Simulation summary

SrIrZn2 (Cmcm); r2SCAN; CIELAB lightness L*: 80; CIELAB a* (+ red, − green): -2; CIELAB b*: 3; metric chroma C*ab: 3
Sn2Ge2Si3 (R3m), +1.6% biaxial strain parallel to (0001); GFN1-xTB (tight binding); volume: 26 A^3/atom